DFT results

PdHg(111) deposited on SnO(001) | r2SCAN+rVV10 | minimum interfacial distance: 2.51 Å | interface dipole potential step ΔV: 0.77 eV
Ba3V4O13 in C2/c, electrons | r2SCAN + SOC (remark: The electrons are so heavy that they may hop rather than move in bands, which the calculation assumes) | thermopower at 900 K for a doping level of 1e+18 cm⁻³: -764 μV/K | thermopower at 900 K for a doping level of 1e+19 cm⁻³: -566 μV/K | thermopower at 900 K for a doping level of 1e+20 cm⁻³: -367 μV/K | thermopower at 900 K for a doping level of 1e+21 cm⁻³: -159 μV/K